Hf$_{3}$Ti$_{9}$Ga$_{4}$N$_{2}$ (space group Fmmm) by PBEsol → volume of the unit cell 1101 Å³, number of atoms in the cell 72, volume per atom 15.29 Å³
LaTcSi3 (space group I4mm) by r²SCAN → volume of the unit cell 186.8 Å³, number of atoms in the cell 10
ZnAu$_{2}$PbSn$_{2}$ (space group R3m) by MACE-MPA-0 (machine-learned potential) → volume of the unit cell (hexagonal axes, Z = 3) 453.1 Å³
Ti$_{2}$SiN (space group P6$_{3}$/mmc) by r²SCAN → volume of the unit cell (Z = 2) 97.84 Å³
Cd3SeTe2 (space group P3m1) by bond-order (force field) → volume of the unit cell (6 atoms) 190.5 Å³, volume per atom 31.74 Å³
Li$_{2}$Sr$_{2}$BN$_{3}$ (space group P-6m2) by r²SCAN → volume of the unit cell (8 atoms) 133.5 Å³, volume per atom 16.69 Å³
Zn$_{2}$PaNpO$_{8}$ (space group C2/m) by r²SCAN → volume of the unit cell (24 atoms) 309.4 Å³
defect chalcopyrite mercury thiogallate by r²SCAN+rVV10 → volume of the unit cell (Z = 2) 313.3 Å³
CaAu$_{2}$GaGe (space group I4mm) by r²SCAN → volume of the unit cell 203.7 Å³, number of atoms in the cell 10
ScInAl2N4 (space group I-4) by LDA → volume of the unit cell (16 atoms) 194.3 Å³, volume per atom 12.15 Å³
Pr$_{4}$Ir$_{7}$Ni$_{3}$C$_{4}$ (space group R-3m) by PBE → volume of the unit cell (hexagonal axes, 54 atoms) 805.7 Å³
S₄VW (space group C2/m) by PBE+D3(BJ) → volume of the unit cell (Z = 4) 405.6 Å³, volume per atom 16.90 Å³
silver aluminium sulfide (space group P3m1) by SOGGA → volume of the unit cell 70.48 Å³, number of formula units Z 1, volume per atom 17.62 Å³
Ba5SiO4Cl6 (space group C2/c) by r²SCAN+rVV10 → volume of the unit cell (Z = 4) 1560 Å³
RbLiHgF$_{6}$ (space group P312) by PBEsol → volume of the unit cell (Z = 1) 155.8 Å³
RuGe (space group Pm-3m) by rSCAN → volume of the unit cell 27.17 Å³, number of formula units Z 1, volume per atom 13.59 Å³